At the r²SCAN+rVV10 level, monoclinic Sr2InN (Pm, No. 6) shows a density of 4.79 g/cm^3, a decomposition energy ΔEd (compound minus competing phases) of 66 meV atom⁻¹, a cohesive energy Ec of 3.47 eV/atom and a DOS at the Fermi level of 0.19 per eV per atom.
At the r2SCAN meta-GGA level, tetragonal K4Ba2Sb2O (I4/mmm, No. 139) shows a calculated band gap Eg of 1.41 eV.
At the GGA-PBEsol level, cristobalite-type BAsO4 (I-4) shows an arithmetic mean of the Voigt and Reuss shear moduli of 40.64 GPa, a Young's modulus (Voigt–Reuss–Hill average) of 96.70 GPa, a single-crystal elastic constant C11 of 113.3 GPa, a single-crystal elastic constant C12 of -11.98 GPa and a single-crystal elastic constant C13 of 44.15 GPa.
According to PBE+D3(BJ), a 2D form of rhombohedral In2SeS (R3m, No. 160) (3-layer slab) has a cleaving energy of 0.30 J/m2.
At the r2SCAN meta-GGA level, BaSrFe2O6 (P63mc) shows a largest atom-resolved magnetic moment of 3.58 μ_B, a spontaneous magnetization of 0.00 T and an energy gain of the FM state over the most stable alternative spin configuration of -41 meV per magnetic atom.
At the r2SCAN meta-GGA level, fcc aluminium ((111) plane strained biaxially by -0.8%) shows an in-plane ρλ product of 5.386 10⁻¹⁶ Ω m², a ρλ figure of merit for c-axis transport of 5.217 10⁻¹⁶ Ω m², a strain energy per atom of 0.935 meV atom⁻¹ and a mean in-plane stress σ∥ (positive = tensile) of -1.370 GPa.
According to GGA-PBEsol, orthorhombic NbTiMo2 (Cmmm, No. 65) (remark: without LO-TO splitting) has a maximum zone-center phonon frequency (no LO-TO splitting) of 247 1/cm.
According to GGA-PBEsol, half-Heusler TiNiSi has a unit cell dimension a of 5.515 angstrom, a density of 5.331 g/cm^3, a mean NN distance of 2.388 angstrom, a shortest Ti–X distance (X in the first shell) of 2.388 angstrom and a longest center-to-vertex distance in the Ti coordination polyhedron of 2.388 angstrom.
At the r2SCAN meta-GGA level, GdTiSbO6 (P312) (remark: the magnetic order is undecided) shows a magnetic moment per atom of 0.78 μ_B/atom.
At the r2SCAN meta-GGA level, Lu2Co2Sn (P4/mbm) (remark: the magnetic order is undecided) shows a magnetic moment per atom of 0.00 μ_B/atom.
According to r²SCAN+rVV10, Tl2Au2SnS4 (P2/c) has a density of 7.67 g/cm^3 and a cohesive energy Ec of 3.45 eV/atom.
According to r²SCAN+rVV10, Ge2RuI6 (P2/m) has a mean atomic volume of 34.7 Å³/atom.
At the GGA-PBE level, a N atom occupying an O lattice site (next to 2 Sn) in tetragonal Ba2SnTiO6 (P4mm, No. 99) (1/24 substitution) (remark: doubtful) shows a maximum site-projected spin moment of 0.483 μ_B.
According to rev-vdW-DF2, Co2ZrSi2 (I4/mmm) has an electronic DOS in a window of about ±0.2 eV centered on the Fermi energy of 0.519 states/eV per atom.
According to r2SCAN meta-GGA, monoclinic Gd3AsO3 (C2/m, No. 12) has a largest atom-resolved magnetic moment of 6.85 μ_B.
At the r2SCAN meta-GGA level, tavorite lithium nickel fluorosulfate shows a specific energy as a positive electrode material in lithium cells of 753 Wh/kg.
According to r2SCAN meta-GGA, hexagonal LaMgPd (P-62m, No. 189) has a magnetic moment per atom of 0.00 μ_B/atom.
At the r²SCAN+rVV10 level, orthorhombic CdAl2Te4 (I222, No. 23) shows a magnetic moment per atom of 0.00 μ_B/atom.
At the WC level, hexagonal tantalum diboride ((11-20) plane strained biaxially by -2%) shows an electronic DOS in a window of about ±0.2 eV centered on the Fermi energy of 0.305 states/eV per atom and a ⟨vF⟩ of 9.138 10⁵ m/s.
At the r2SCAN meta-GGA level, orthorhombic AgCrZrSe4 (Imma, No. 74) shows a density of 5.66 g/cm^3, a decomposition energy ΔEd (compound minus competing phases) of 14 meV atom⁻¹ and a cohesive energy Ec of 4.16 eV/atom.
At the r2SCAN meta-GGA level, monoclinic Ag3F8 (C2/m, No. 12) shows a formation enthalpy of -1.20 eV/atom.
According to r²SCAN+rVV10, tetragonal PbGaI5 (I-4, No. 82) has a hole effective mass in the heaviest direction of 5.95 mₑ, a VB1–VB2 splitting at the VBM of 0.45 eV, a minimum CB to CB+1 separation ΔE_min around the CBM of 0.42 eV, a smallest energy separation to the next band among states near the valence band maximum of 0.36 eV and an electron DOS effective mass m*_DOS (limited) of 5.29 mₑ.
At the r2SCAN meta-GGA level, trigonal KAg4F3 (P-3m1, No. 164) shows a formation enthalpy of -1.31 eV/atom.
According to HSE06@PBE, antifluorite K2Se (Fm-3m) (on the lattice of K2S) has a calculated Eg^dir of 3.441 eV.